compound	space group	case	method	remark	result
Y$_4$InAl$_2$N$_7$	R3m, No. 160	-	DFT (PBEsol)	-	lowest Γ-point phonon frequency excluding acoustic modes (imaginary reported as negative) 62.67 1/cm; mean high-frequency relative permittivity 8.718; n$_{avg}$ (long-wavelength limit, mean over directions) 2.953
Mg$_2$HgZn$_2$Te$_5$	R3m, No. 160	P = 1 GPa	DFT (PBEsol)	-	lowest Γ-point phonon frequency excluding acoustic modes (imaginary reported as negative) 15.22 1/cm
B7P2As3Sb2	R3m	+3.6% biaxial strain in the (11-20) plane, other dimensions held	DFT (r2SCAN)	-	lowest Γ-point phonon frequency excluding acoustic modes (imaginary reported as negative) 64.05 1/cm
ZrAuGe$_2$	P4/nmm, No. 129	in the ZrCuGe$_2$ lattice	hybrid DFT (HSE06)	-	lowest Γ-point phonon frequency excluding acoustic modes (imaginary reported as negative) 32.66 1/cm
HfTa$_2$O$_4$	I4$_1$/amd, No. 141	-	DFT (PBEsol)	-	lowest Γ-point phonon frequency excluding acoustic modes (imaginary reported as negative) -216.6 1/cm
NbW$_2$Pd$_3$	P4/mmm, No. 123	-	PET-OMat-S (machine-learned potential)	-	lowest Γ-point phonon frequency excluding acoustic modes (imaginary reported as negative) 69.55 1/cm
TiTaIr$_2$	Pm, No. 6	-	SevenNet-l3i5 (machine-learned potential)	doubtful	lowest Γ-point phonon frequency excluding acoustic modes (imaginary reported as negative) 57.91 1/cm
rhombohedral Bi	R-3m	+1.6% biaxial strain in the (11-20) plane, other dimensions held	DFT (PBEsol)	-	lowest Γ-point phonon frequency excluding acoustic modes (imaginary reported as negative) 67.78 1/cm
YScIn$_2$N$_4$	P4/mmm, No. 123	(001) plane strained biaxially by +3.6%, remaining dimensions unchanged	PET-OMAD-S (machine-learned potential)	-	lowest Γ-point phonon frequency excluding acoustic modes (imaginary reported as negative) -180.7 1/cm
YPt$_2$In	Fm$\bar{3}$m, No. 225	-	SevenNet-0 (machine-learned potential)	-	lowest Γ-point phonon frequency excluding acoustic modes (imaginary reported as negative) 56.80 1/cm
CrB-type YGe	-	+1.6% (001) biaxial strain	DFT (r2SCAN)	-	lowest Γ-point phonon frequency excluding acoustic modes (imaginary reported as negative) 103.6 1/cm
InAl$_3$As$_2$P$_2$	P3m1, No. 156	-	DFT (PBEsol)	-	lowest Γ-point phonon frequency excluding acoustic modes (imaginary reported as negative) 49.72 1/cm
magnesium orthogermanate (Mg$_2$GeO$_4$)	Imma, No. 74	-	hybrid DFT (HSE06)	-	lowest Γ-point phonon frequency excluding acoustic modes (imaginary reported as negative) 160.0 1/cm
Hf7Mn2	C2/m	-	PET-OMat-S (machine-learned potential)	-	lowest Γ-point phonon frequency excluding acoustic modes (imaginary reported as negative) 46.76 1/cm
Co$_4$HfNbSi$_4$	Cmmm, No. 65	[100] axis strained by +2.4%, remaining dimensions unchanged	DFT (r2SCAN)	-	lowest Γ-point phonon frequency excluding acoustic modes (imaginary reported as negative) 111.9 1/cm
Ir$_2$Ni	P$\bar{3}$m1, No. 164	under uniaxial strain of -2% in the [11$\bar{2}$0] direction	hybrid DFT (HSE06)	-	lowest Γ-point phonon frequency excluding acoustic modes (imaginary reported as negative) 92.78 1/cm